{"compound": "Ca2CrTaO6", "space_group": "P21/c, no. 14", "method": "r2SCAN+U", "net magnetic moment μ [μB/atom]": 0.00}
{"compound": "AcVGe3", "space_group": "P63/mmc", "method": "r2SCAN", "net magnetic moment μ [μB/atom]": 0.00}
{"compound": "PbTiO3", "space_group": "Amm2, no. 38", "method": "r2SCAN", "net magnetic moment μ [μB/atom]": 0.00}
{"compound": "Heusler Ni2VSn", "space_group": "Fm-3m, no. 225", "method": "HSE06", "remark": "in its own antiferromagnetic order", "net magnetic moment μ [μB/atom]": 0.00}